Computed values

r2SCAN with HSE06 band edges predicts that the V(As) defect in Hg2Ge2AsP3 (space group C2) (in the growth that favours it most) has a ΔH_f (E_F = E_VBM + E_g/2) of 1.39 eV.